[LDA (VWN)] HfTiV10 (C2/m) (remark: doubtful: it includes the strain energy of another functional's geometry): ΔH_mix relative to TiV5 (Cmmm) and HfV5 (Cmmm) = 3.698 meV atom⁻¹